{"compound": "ordered Rb₀.₅Na₀.₅Hg₂", "space_group": "P6/mmm", "method": "DFT-r2SCAN", "worst-axis ρ0λ [×10⁻¹⁶ Ω m²]": 26.3}
{"compound": "Co₃Ga₄", "space_group": "C2/m", "method": "DFT-r2SCAN", "worst-axis ρ0λ [×10⁻¹⁶ Ω m²]": 44.2, "transport spin polarisation [%]": 93}
{"compound": "LaMg₂Bi₃", "space_group": "Pmc2₁", "method": "r²SCAN+rVV10", "worst-axis ρ0λ [×10⁻¹⁶ Ω m²]": 245}
{"compound": "TiBiSb", "space_group": "Ima2", "method": "DFT-r2SCAN", "worst-axis ρ0λ [×10⁻¹⁶ Ω m²]": 70.7}
{"compound": "Ba₃Pd₄Bi₄", "space_group": "Pmmm", "method": "r²SCAN+rVV10", "worst-axis ρ0λ [×10⁻¹⁶ Ω m²]": 31.8}
{"compound": "Ca₂Au₃P", "space_group": "Pmm2", "method": "DFT-r2SCAN", "worst-axis ρ0λ [×10⁻¹⁶ Ω m²]": 23.3}
{"compound": "Pr₃Sn₅", "space_group": "Cmcm", "method": "DFT-r2SCAN", "worst-axis ρ0λ [×10⁻¹⁶ Ω m²]": 31.1}
{"compound": "Ba₄ZnGa₃", "space_group": "Pmm2", "method": "DFT-r2SCAN", "worst-axis ρ0λ [×10⁻¹⁶ Ω m²]": 60.5, "transport spin polarisation [%]": -26}
{"compound": "Mg₅Pd₂Sn₄", "space_group": "Pbam", "method": "DFT-r2SCAN", "worst-axis ρ0λ [×10⁻¹⁶ Ω m²]": 26.8}
{"compound": "Ba2Au4Ga3Bi", "space_group": "P-4m2", "method": "DFT-r2SCAN", "worst-axis ρ0λ [×10⁻¹⁶ Ω m²]": 45.9}
{"compound": "La₃Pd₃Au₂", "space_group": "P6̄2m", "method": "DFT-r2SCAN", "worst-axis ρ0λ [×10⁻¹⁶ Ω m²]": 31.6}
{"compound": "La₅ScAg₄", "space_group": "P4/mmm", "method": "DFT-r2SCAN", "worst-axis ρ0λ [×10⁻¹⁶ Ω m²]": 37.1}